- Mn3Ga (001) [I4/mmm]/SmRh (100) [Pm-3m] interface: r²SCAN+rVV10 work of separation 3.88 J/m^2, shortest nearest-neighbor distance across the interface 2.37 Å, contact potential difference Φ(film) − Φ(substrate) 0.09 eV
- Ti5Te4 (100) [I4/m]/BaSnO3 (110) [Pm-3m] interface: r²SCAN+rVV10 (remark: this method failed a lab check: work of separation) work of separation 1.54 J/m^2
- SnTe (100) [Fm-3m]/YN (100) [Fm-3m] interface: r²SCAN+rVV10 work of separation 0.731 J/m^2, shortest nearest-neighbor distance across the interface 2.21 Å, interfacial dipole 0.975 eV
- Mo2GaC (10-12) [P6_3/mmc]/BaNb4O6 (001) [P4/mmm] interface: r²SCAN+rVV10 work of separation 1.84 J/m^2, shortest nearest-neighbor distance across the interface 2.03 Å, contact potential difference Φ(film) − Φ(substrate) 0.90 eV
- YGe3 (010) [Cmcm]/Au (110) [Fm-3m] interface, coincidence cell 3: r²SCAN+rVV10 work of separation 3.03 J/m^2, shortest nearest-neighbor distance across the interface 2.63 Å, contact potential difference Φ(film) − Φ(substrate) -2.47 eV
- RuO2 (100) [P4_2/mnm]/NdPt2 (110) [Fd-3m] interface: r²SCAN+rVV10 work of separation 3.26 J/m^2, shortest nearest-neighbor distance across the interface 2.16 Å, contact potential difference Φ(film) − Φ(substrate) 2.72 eV
- CdS (110) [F-43m]/CdSnP2 (110) [I-42d] interface: r²SCAN+rVV10 work of separation 1.32 J/m^2, distance between the closest film and substrate atoms 2.49 Å, interfacial dipole 0.11 eV
- ZrO2 (001) [P4_2/nmc]/Ca3BiN (100) [Pm-3m] interface: r²SCAN+rVV10 work of separation 1.65 J/m^2, shortest nearest-neighbor distance across the interface 2.01 Å, interfacial dipole 2.01 eV
- Rh (001)/corundum-type Al2O3 (01−12): r²SCAN+rVV10 (remark: this method failed a lab check: a work of adhesion's change between two substrates) work of separation 1.81 J/m^2, adhesion work (no more than twice the surface energy of the metal) 1.81 J/m^2, Young contact angle θY 114 °
- IrO2 (100) [P4_2/mnm]/Hf (0001) [P6_3/mmc] interface: r²SCAN+rVV10 work of separation 7.44 J/m^2, shortest nearest-neighbor distance across the interface 1.98 Å, contact potential difference Φ(film) − Φ(substrate) 1.53 eV
- HoHg (111) [Pm-3m]/Pt2B (0001) [P6_3/mmc] interface: r²SCAN+rVV10 work of separation 3.39 J/m^2, shortest nearest-neighbor distance across the interface 2.81 Å, contact potential difference Φ(film) − Φ(substrate) -1.34 eV
- LaOCl (001) [P4/nmm]/CsPbBr3 (010) [Pnma] interface: r²SCAN+rVV10 work of separation 0.359 J/m^2, shortest nearest-neighbor distance across the interface 2.90 Å, interfacial dipole 0.113 eV
- TaNi2 (001) [I4/mmm]/Pt (100) [Fm-3m] interface: r²SCAN+rVV10 work of separation 5.12 J/m^2, shortest nearest-neighbor distance across the interface 2.38 Å, contact potential difference Φ(film) − Φ(substrate) -0.601 eV
- Fm-3m Li2S(110) on I-42d AgInS2(110): r²SCAN+rVV10 work of separation 1.12 J/m^2, shortest nearest-neighbor distance across the interface 2.38 Å, interfacial dipole -1.13 eV
- P63/mmc RhTe(10-10) on R-3c InF3(01-12): r²SCAN+rVV10 (remark: this method failed a lab check: work of separation) work of separation 0.34 J/m^2
- Mg (0001)/Hf-terminated SrHfO3 (010): r²SCAN+rVV10 (remark: this method failed a lab check: a work of adhesion's change between two substrates) work of separation 0.84 J/m^2, adhesion work (no more than twice the surface energy of the metal) 0.84 J/m^2, Young contact angle θY 75 °